1. KZnAs (P6$_{3}$/mmc), (11$\bar{2}$0) surface, top layer KZnAs, then KZnAs, from the bulk band edges: HSE surface electron affinity (EA) 2.74 eV
2. argutite (germanium oxide), pair made of substitutional nitrogen on the oxygen site and substitutional silicon on the germanium site: r²SCAN metastable charge-state transition level (+3/+2) referenced to the VBM 0.25 eV, metastable charge-state transition level (+2/+1) referenced to the VBM -0.35 eV, metastable charge-state transition level (+1/0) referenced to the VBM -0.66 eV
3. Li$_{2}$SbBr$_{6}$ (Pnnm): r²SCAN+rVV10 average Bader volume per Li atom 3.9 Å3, average Bader volume per Sb atom 17.8 Å3, average Bader volume per Br atom 36.2 Å3
4. HoHO (F-43m): r²SCAN frequency of the most intense Raman mode 1119 cm-1, mean optical dielectric constant 4.43
5. MnTi(BO$_{3}$)$_{2}$ (R$\bar{3}$): r²SCAN+U energy separation to the next valence band of the same spin 0.07 eV
6. ordered La$_{2}$Hf$_{0.5}$Zr$_{0.5}$O$_{5}$ (Amm2): r²SCAN cell parameter a 11.15 Å, lattice constant b 4.197 Å, c 12.01 Å, crystallographic density D$_{x}$ 5.819 g/cm3, average nearest-neighbor distance 2.161 Å
7. ordered MnFe$_{2}$Si$_{0.5}$Ge$_{0.5}$ (P4/mmm), 1 + 1 superlattice: GGA-PBEsol N(E) within ~0.4 eV of E$_{F}$ 0.888 states/eV per atom, degree of spin polarisation around E$_{F}$ -20.43 %, maximum spin magnetic moment on a single atom 2.352 Bohr magnetons, magnetocrystalline anisotropy energy E$_{MCA}$ (positive favors an easy axis) -0.070 meV atom⁻¹, magnetocrystalline anisotropy energy density (positive for an easy axis) -1.001 MJ/m³, orbital contribution to the magnetic moment of the most magnetic element 0.019 Bohr magnetons
8. Sr$_{2}$Ru$_{2}$O$_{7}$ (Fd$\bar{3}$m): r²SCAN L* (CIELAB colour) 64, a* 4, b* 6, colour coordinate C* (CIELAB) 7
9. Sr$_{4}$CuAg$_{3}$ (Pmm2): r²SCAN 3d orbital population per Cu atom (occupied states) 9.9, occupied Cu 3d band centre relative to E$_{F}$ -2.70 eV, 4d orbital population per Ag atom (occupied states) 9.9, occupied Ag 4d band centre relative to E$_{F}$ -5.09 eV
10. strontium triarsenide (SrAs$_{3}$) (C2/m): r²SCAN+rVV10 E$_{form}$ -0.75 eV per atom
11. AgCrHfS$_{4}$ (P2/m): r²SCAN centroid of the occupied S 3p PDOS (E$_{VBM}$ = 0) -3.06 eV
12. Y5Ge2Sb2 (Cmce): r²SCAN+rVV10 average interband ε₂ between 800 and 2500 nm 16
13. Nb$_{2}$Mn$_{3}$Ru (C2/m): r²SCAN average Bader volume per Nb atom 15.7 Å3, average Bader volume per Mn atom 12.9 Å3, average Bader volume per Ru atom 18.9 Å3
14. ordered Sn$_{0.5}$Ge$_{0.5}$S$_{0.5}$Se$_{1.5}$ (P3m1), +1.6% biaxial strain in the (0001) plane: HSE06+D3 cell parameter a 3.713 Å, c 24.66 Å, crystallographic density D$_{x}$ 5.191 g/cm3, average nearest-neighbor distance 2.598 Å, shortest S nearest-neighbour distance 2.503 Å, longest S bond length in the first coordination shell 2.581 Å
15. KMnAlH6 (P-6m2): r²SCAN shifted to the HSE06 gap long-wavelength refractive index 2.04, high-frequency dielectric constant 4.17, optical constant n at 589 nm 2.21, double refraction at long wavelengths 0.343, birefringence at a wavelength of 589 nm 0.549, direct absorption onset at α = 1 μm⁻¹ 2.55 eV
16. AgInGeTe$_{4}$ (I$\bar{4}$), substitutional chromium on the indium site: HSE charge-state transition level (0/−1) referenced to the VBM 0.43 eV, charge-state transition level (0/−1) under the CBM 0.92 eV
17. Cs$_{2}$RbRuF$_{6}$ (Fm$\bar{3}$m): r²SCAN magnetization 0.058 T
18. zirconium diphosphide (ZrP$_{2}$) (Pnma), mobile electrons: r²SCAN + SOC (remark: The undoped crystal's own electrons and holes change the coefficient by 10 μV/K or more up to 10²¹ per cm³ at 300 K, up to 10²¹ at 600 K and up to 10²¹ at 900 K, and the second set's often at heavier doping and lower temperature too. Those values hang on the overlap, and on giving electrons and holes the same relaxation time. r2SCAN can close a real gap. HSE06 gives these bands no gap) peak thermoelectric power factor per relaxation time at 300 K 0.66 ×10¹⁰ W/(m K² s), peak thermoelectric power factor per relaxation time at 600 K 3.8 ×10¹⁰ W/(m K² s), peak thermoelectric power factor per relaxation time at 900 K 9.1 ×10¹⁰ W/(m K² s)
19. Li$_{2}$GeTe$_{3}$ (Cmc2$_{1}$): phonons at Γ and the response to a field (r²SCAN) static permittivity entered in the AMSET transport calculation 8.9, effective polar optical phonon energy 28 meV
20. BaGdZn3GaO7 (P63mc): r²SCAN magnetization 0.45 T
21. vanadium(V) fluoride (VF$_{5}$) (P1): r²SCAN+rVV10 crystallographic density D$_{x}$ 2.19 g/cm3, decomposition energy ΔE$_{d}$ (compound minus competing phases) 24 meV atom⁻¹, E$_{coh}$ 4.49 eV per atom
22. Ca2FePt2 (Immm): r²SCAN E$_{form}$ -0.73 eV per atom
23. YScIn$_{2}$ (Fm$\bar{3}$m): r²SCAN interband imaginary permittivity ε″ at 3 eV 13, interband imaginary permittivity ε″ at 5 eV 7.8
24. Hf$_{2}$TiS$_{4}$Se$_{2}$ (Cm): HSE06+D3(BJ) incompressibility 46 GPa